## Na₂PdP₂ [P2₁/c, No. 14]
r2SCAN+rVV10 results
volume: 17.8 Å³ per atom